First-principles data

According to HSE06+SOC, perovskite barium zirconium sulfide in Pnma has an intrinsic a-axis conductivity normalised by the relaxation time τ at 900 K of 0.00024 ×10¹⁸ per Ω m s, an intrinsic electrical conductivity in the b direction divided by the relaxation time at 900 K of 0.00034 ×10¹⁸ per Ω m s and an intrinsic electrical conductivity in the c direction divided by the relaxation time at 900 K of 0.00022 ×10¹⁸ per Ω m s.
According to PBEsol+DMFT, Fe6O in P-31m has a largest paramagnetic-state d-shell local moment at long times of 2.225 μB and a maximum equal-time d-shell moment of 2.624 μB.
At the r2SCAN meta-GGA level, a (2 2 1)-oriented Zr8O3N2 surface in C2/m shows a surface energy per unit area of 1.80 J/m2.
According to r²SCAN+rVV10, Fd-3m TiW(110) [bcc (110)] on Cc Cu2GeSe3(010), fit 2 (remark: this method failed a lab check: work of separation) has an interfacial work of separation of 2.97 J/m2.
According to r2SCAN meta-GGA, Ni4Rh3Cu in I4/mmm has a mean atomic volume of 12.1 Å³/atom.
At the r²SCAN+SOC level, NiTeSe4 in C2/m shows a MCA constant of 0.35 MJ/m³ and a magnetic anisotropy ΔE of 0.30 meV per magnetic atom.
According to r2SCAN meta-GGA, Zr2MnRu5B2 in P4/mbm has a mean Bader basin volume V_Bader of Zr of 12.2 Å^3, a mean Bader basin volume V_Bader of Mn of 10.9 Å^3, a mean Bader basin volume V_Bader of Ru of 16.4 Å^3 and a mean Bader basin volume V_Bader of B of 7.8 Å^3.
At the DFT (PBEsol) level, SrTi2HfO6 in P4/mmm (at 2 GPa) shows a computed E_gap of 0.00 eV.
At the r²SCAN+U level, Mg2FeSbO6 in P2_1/m shows a B/G of 1.98, a speed of longitudinal sound waves of 7.60 km s⁻¹, a transverse speed of sound of 4.18 km s⁻¹, an average elastic wave velocity vm of 4.65 km s⁻¹, a TD of 636 K and a theoretical minimum κL of 1.9 W/mK.
According to r²SCAN+SOC, Li3LaAs2 in P-3m1 has a valence-band spin-orbit splitting ΔSO of 0.27 eV, a VB spin splitting of 0.00 meV, a valence-band linear Rashba/Dresselhaus spin-splitting coefficient of 0.00 eV Å, a spin splitting of the conduction band of 0.00 meV and a conduction band spin splitting parameter αc of 0.00 eV Å.
At the r²SCAN with HSE06 band edges level, a Fe substitutional on Ga in GaAl3As4 in P-43m shows an ε(−1/0) − Ev of 1.04 eV and an Ec − ε(−1/0) of 0.85 eV.
At the r²SCAN+rVV10 level, a film of Cu(001) on TaN-terminated tungsten carbide-type TaN(10−11) shows an interfacial work of separation of 2.79 J/m2, an adhesion energy Wad (capped at twice the metal's surface energy) of 2.79 J/m2, a contact angle (CA) of 67.6 deg and a metal–substrate distance of 2.00 Å.
At the r2SCAN meta-GGA level, BaMgO2 in P3_121 shows a Fröhlich coupling constant α for electrons of 2.40, a polaron binding energy E_pol (electron) of 126 meV, an electron polaron effective mass of 0.74 m0 and an average energy of the polar longitudinal-optic modes of 51 meV.
According to DFT (PBEsol), Mg2Cd3Se5 in I-4m2 (remark: doubtful: two programs disagree under PBEsol) has an average linear thermal expansion coefficient at 300 K of 2.804 ppm/K.
According to r2SCAN meta-GGA, Ba2TaN3 in C2/c (at 600 K) has a third-order force as a percentage of the second-order force for classical thermal displacements of 21, a four-phonon scattering as a percentage of all scattering of heat-carrying phonons of 19 and a percentage contribution of tunneling to thermal conductivity of 36.
At the r2SCAN meta-GGA level, La2ZrO5 in Pnma shows an elastic shear modulus of 62.0 GPa, an elastic modulus (E) of 163 GPa, a Poisson's ratio of 0.31, a crystal density of 5.95 g/cm³, an incompressibility K of 142 GPa and a universal anisotropy factor AU of 0.12.